DFT results

According to r²SCAN, the (101) surface of Ba(NO3)Cl (space group Pnma) (ending in 3 O over Ba) has a filled surface states above valence top of 0.45 eV and a tensile surface stress averaged over directions of 0.0 N/m. At the r²SCAN+U level, the (01-11) surface of Fe2ScF9 (space group P-3m1) (ending in half a plane of F over Fe2ScF6) shows a filled surface states above valence top of 1.66 eV, an empty surface states below conduction bottom of 0.35 eV and a tensile surface stress averaged over directions of 0.8 N/m. At the r²SCAN level, the (100) surface of yavapaiite-type BaGe(PO4)2 (space group C2/m) (ending in O over O and P) shows a filled surface states above valence top of 1.25 eV, an empty surface states below conduction bottom of 0.75 eV and a tensile surface stress averaged over directions of 1.1 N/m.